Calculated properties

| Compound | Space group | Case | Functional | Remark | Result |
|---|---|---|---|---|---|
| orthorhombic Ir2 Pd1 Zn3 | Cmmm, no. 65 | - | r2SCAN | - | lowest zone-center optical phonon frequency (negative if imaginary) 52.95 1/cm |
| MgMo2O2(PO4)2 | P-1 | - | r2SCAN+U | - | Néel point 63 K; magnetic transition temperature from mean-field theory (MFT) 140 K; paramagnetic Curie temperature θp 54 K; magnon bandwidth 101 meV; spin-wave velocity along the fastest direction 6.0 km s⁻¹; magnon velocity (minimum) 1.8 km s⁻¹ |
| Nd2Zr2O7 | Fd-3m | neutral O vacancy, site 48f at 0.42 0.12 0.12, O-rich | r2SCAN | - | defect formation energy (no ionic relaxation) 6.77 eV; change in total magnetic moment excluding 4f moments 0.0 Bohr magnetons |
| tetragonal As2 Zn1 | P4_32_12, no. 96 | substitutional O impurity at the As site (O_As), site 8b, x/a = 0.0, y/b = 0.98, z/c = 0.87 | r2SCAN with HSE06 band edges | - | luminescence band width at 300 K for capture of a hole by the defect with charge -1 0.31 eV |
| double perovskite Sr2NiUO6 | - | - | r2SCAN+U | - | paramagnetic Curie temperature θp 20 K |
| tetragonal Au6 Cd1 Pd1 | I4/mmm, no. 139 | - | PET-OMat-S (machine-learned potential) | - | modulus of rigidity (Hill average) 16.86 GPa; E_Hill 48.43 GPa; single-crystal elastic constant C11 141.7 GPa; single-crystal elastic constant C12 120.8 GPa; single-crystal elastic constant C13 118.9 GPa; single-crystal elastic constant C33 136.9 GPa |
| monoclinic Mo3 Ta4 | C2/m, no. 12 | - | EAM (force field) | without LO-TO splitting | highest phonon wavenumber at q = 0 (without LO–TO splitting) 222 1/cm |
| DyAgSb2 | P4/nmm | - | r2SCAN | - | ε″ (interband, 0.5 eV) 26; ε″ (interband, 0.75 eV) 18; ε″ (interband, 1 eV) 14; ε″ (interband, 1.25 eV) 14; ε″ (interband, 1.5 eV) 17; ε″ (interband, 2 eV) 15 |
| orthorhombic O6 Sr1 V2 | C222, no. 21 | - | HSE06 | - | theoretical E_gap 4.37 eV |
| hexagonal Ni1 Pb3 Pt2 Y3 | P-62m, no. 189 | - | r2SCAN | - | position of the reflectivity dip 490 nm; minimum reflectance of the dip 50 % |
| CaScIn | P63/mmc | - | r2SCAN | - | colour parameter L* 79; CIELAB a* -4; b* coordinate in CIELAB colour space 16; chroma C* 16 |
| orthorhombic Ca1 O6 Sr2 W1 | Pmmn, no. 59 | - | r2SCAN | - | avg. Bader vol. (Sr) 17.8 Å^3; avg. Bader vol. (Ca) 10.6 Å^3; avg. Bader vol. (W) 8.4 Å^3; avg. Bader vol. (O) 14.7 Å^3 |
| orthorhombic Co2 La1 Pt2 Si1 | Cmmm, no. 65 | - | LDA | - | theoretical E_gap 0.00 eV |
| rhombohedral Li1 Mn1 P1 | R-3m, no. 166 | - | r2SCAN | - | formation energy per atom -0.74 eV atom⁻¹ |
| BaYCuS3 | P21/m | - | r2SCAN | - | energy above the hull (EAH) 35 meV per atom; atomisation energy per atom 5.11 eV atom⁻¹; crystallographic density Dx 4.40 g/cm³ |
| MgZn2O3 | I4/mmm | -0.8% biaxial strain in the (001) plane | PBEsol | - | mean atomic volume 9.6 Å³ per atom |